{"compound": "Li2LaGaS4", "space_group": "I-42m", "method": "HSE06", "unit cell volume (Z = 2) [Å³]": 318.2, "volume per atom [Å³]": 19.89}
{"compound": "Al7As3Bi4", "space_group": "R3m", "method": "PBEsol", "unit cell volume (hexagonal axes, Z = 3) [Å³]": 1169}
{"compound": "Be15TiS16", "space_group": "I-43m", "method": "r²SCAN", "unit cell volume [Å³]": 960.0, "number of formula units Z": 2, "volume per atom [Å³]": 15.00}
{"compound": "WMo2S6", "space_group": "P3m1", "method": "PBE+D3(BJ)", "unit cell volume [Å³]": 155.1, "number of atoms in the cell": 9}
{"compound": "WHf2SiO8", "space_group": "Pm", "method": "PET-OMat-S (machine-learned potential)", "unit cell volume [Å³]": 137.4, "number of formula units Z": 1, "volume per atom [Å³]": 11.45}
{"compound": "LiGe10MoTe8Se4", "space_group": "Cm", "method": "r2SCAN+rVV10", "unit cell volume [Å³]": 2416, "number of formula units Z": 4, "volume per atom [Å³]": 25.17}
{"compound": "CaSbO4", "space_group": "P-1", "method": "r²SCAN", "unit cell volume [Å³]": 170.5, "number of atoms in the cell": 12}
{"compound": "SnGeTe3", "space_group": "P21/c", "method": "rVV10", "unit cell volume [Å³]": 693.2, "number of atoms in the cell": 20}
{"compound": "HfPt4Se9Te", "space_group": "P3m1", "method": "GFN1-xTB (tight binding)", "remark": "doubtful: it relaxed to a cell whose proportions differ from the given one's by over 8%", "unit cell volume (15 atoms) [Å³]": 299.5}
{"compound": "MoB2 (molybdenum diboride)", "space_group": "P63/mmc", "method": "PBEsol", "unit cell volume [Å³]": 108.4, "number of atoms in the cell": 12}
{"compound": "CaMg", "space_group": "Pm-3m", "method": "PBEsol", "unit cell volume [Å³]": 60.48, "number of formula units Z": 1}
{"compound": "Nb3Si", "space_group": "Pm-3m", "method": "PBE", "unit cell volume [Å³]": 67.20, "number of formula units Z": 1, "volume per atom [Å³]": 16.80}
{"compound": "NbO2Br", "space_group": "P21/m", "method": "HSE06+D3", "unit cell volume [Å³]": 134.3, "number of atoms in the cell": 8}
{"compound": "RbZn2NpCl8", "space_group": "R-3", "method": "r2SCAN+U", "unit cell volume (hexagonal axes) [Å³]": 1023, "number of formula units Z": 3, "volume per atom [Å³]": 28.42}
{"compound": "Na4Al3Ge", "space_group": "Pmm2", "method": "r²SCAN", "unit cell volume (8 atoms) [Å³]": 182.3}
{"compound": "Ti6O11", "space_group": "P1", "method": "r2SCAN+U", "unit cell volume (34 atoms) [Å³]": 362.4}
{"compound": "NaH2OCl", "space_group": "Cmcm", "method": "r²SCAN", "unit cell volume [Å³]": 554.7, "number of formula units Z": 8}
{"compound": "NiSnP2O8", "space_group": "C2/m", "method": "LDA", "unit cell volume (Z = 2) [Å³]": 255.1}
{"compound": "Ti2NbC3", "space_group": "P63/mmc", "method": "r²SCAN", "unit cell volume [Å³]": 126.0, "number of formula units Z": 2}
{"compound": "BaAuIn2", "space_group": "Cmcm", "method": "r²SCAN", "unit cell volume [Å³]": 459.2, "number of formula units Z": 4}
{"compound": "Sn3N4 (tin(IV) nitride)", "space_group": "P31c", "method": "SevenNet-l3i5 (machine-learned potential)", "unit cell volume [Å³]": 490.8, "number of formula units Z": 4}
{"compound": "NaCl-type yttrium monosulfide", "method": "PET-OMat-S (machine-learned potential)", "unit cell volume (8 atoms) [Å³]": 168.8}
{"compound": "ScIrNiIn", "space_group": "F-43m", "method": "MACE-MPA-0 (machine-learned potential)", "unit cell volume [Å³]": 262.6, "number of formula units Z": 4, "volume per atom [Å³]": 16.41}
{"compound": "Ta2SnTiO8", "space_group": "I-42m", "method": "r2SCAN+rVV10", "unit cell volume [Å³]": 272.5, "number of formula units Z": 2}
{"compound": "NiSc2O5", "space_group": "P-1", "method": "r2SCAN+U", "unit cell volume [Å³]": 360.0, "number of formula units Z": 4}
{"compound": "Zr5Fe4Cu", "space_group": "P4/mmm", "method": "r²SCAN", "unit cell volume (10 atoms) [Å³]": 167.7}
{"compound": "AgCoTe2", "space_group": "R-3m", "method": "r2SCAN+rVV10", "unit cell volume (hexagonal axes, Z = 3) [Å³]": 292.9}
{"compound": "HfTaB4", "space_group": "P6/mmm", "method": "r²SCAN", "unit cell volume [Å³]": 56.76, "number of formula units Z": 1}
{"compound": "Ni4Cu3Sn", "space_group": "Pmma", "method": "r²SCAN", "unit cell volume [Å³]": 190.4, "number of atoms in the cell": 16, "volume per atom [Å³]": 11.90}
{"compound": "RbNaO", "space_group": "R-3m", "method": "r2SCAN+rVV10", "unit cell volume (hexagonal axes) [Å³]": 374.6, "number of formula units Z": 6, "volume per atom [Å³]": 20.81}
{"compound": "ordered CdS0.75Se0.25", "space_group": "P3m1", "method": "PBEsol", "unit cell volume (8 atoms) [Å³]": 204.2}
{"compound": "Be50C19N8", "space_group": "P-31m", "method": "r²SCAN", "unit cell volume [Å³]": 521.3, "number of atoms in the cell": 77, "volume per atom [Å³]": 6.770}